DFT results

Na₂PdH₂F₈ (C2/m)
functional: HSE06
calculated minimum direct band gap: 4.35 eV
calculated band-gap energy (incl. SOC): 4.32 eV

NaNi2RuO6 (R3)
functional: HSE06
calculated minimum direct band gap: 2.15 eV

RbAl3P6O20 (C2221)
functional: HSE06
calculated minimum direct band gap: 7.57 eV
calculated band-gap energy (incl. SOC): 7.55 eV

CaAl2O(BO3)2 (R-3c)
functional: r2SCANh
calculated minimum direct band gap: 6.35 eV
density ρ: 2.43 g/cc
energy above the convex hull of competing phases: 22 meV atom⁻¹

CuSO4 (P-42c)
functional: HSE06
calculated minimum direct band gap: 3.37 eV

NdAlO3 (R-3c)
functional: HSE06
remark: 4f levels left out
calculated minimum direct band gap: 5.79 eV
calculated band-gap energy (incl. SOC): 5.71 eV

diantimony pentoxide (C2/c)
functional: HSE06
calculated minimum direct band gap: 2.36 eV

SeF (P1)
functional: HSE06
calculated minimum direct band gap: 2.26 eV
calculated band-gap energy (incl. SOC): 1.84 eV

CaCd₃O₄ (Pm-3m)
functional: HSE06
calculated minimum direct band gap: 2.42 eV
calculated band-gap energy (incl. SOC): 1.21 eV

Ag₂MgGeTe₄ (I-42m)
functional: HSE06
calculated minimum direct band gap: 0.81 eV
calculated band-gap energy (incl. SOC): 0.57 eV

MnVO₄ (C2/c)
functional: r2SCAN+U
calculated minimum direct band gap: 1.49 eV

C4H8N2O2 (Pbca)
functional: HSE06
calculated minimum direct band gap: 6.04 eV
calculated band-gap energy (incl. SOC): 6.04 eV

TlSrAlF6 (Imma)
functional: HSE06
calculated minimum direct band gap: 6.61 eV
calculated band-gap energy (incl. SOC): 6.21 eV
calculated direct gap Eg,dir with spin-orbit coupling included: 6.36 eV

LiSm₂FeO₆ (P2₁/c)
functional: HSE06
remark: 4f levels left out
calculated minimum direct band gap: 2.96 eV
calculated band-gap energy (incl. SOC): 2.83 eV

BaPdF4 (P42/mmc)
functional: HSE06
calculated minimum direct band gap: 2.84 eV
calculated band-gap energy (incl. SOC): 2.84 eV

BaReO₄Cl (Pmn2₁)
functional: HSE06
calculated minimum direct band gap: 4.86 eV
calculated band-gap energy (incl. SOC): 4.72 eV
calculated direct gap Eg,dir with spin-orbit coupling included: 4.81 eV